{"compound": "LuCu3S3", "space_group": "R-3", "method": "r²SCAN", "conventional cell volume (hexagonal axes, Z = 6) [Å³]": 712.7, "volume per atom [Å³]": 16.97}
{"compound": "orthorhombic Rh₂TaSbO₈", "space_group": "Imm2", "method": "r²SCAN", "unit cell volume [Å³]": 269.0, "number of atoms in the cell": 24}
{"compound": "monoclinic titanium ruthenium oxide (Ti₃RuO₈)", "space_group": "P2/m", "method": "r2SCAN+U", "unit-cell volume [Å³]": 126.2, "number of formula units Z": 1, "volume per atom [Å³]": 10.52}
{"compound": "orthorhombic LiIn₂SbO₆", "space_group": "Pmn2₁", "method": "r²SCAN", "unit cell volume [Å³]": 244.4, "number of formula units Z": 2, "volume per atom [Å³]": 12.22}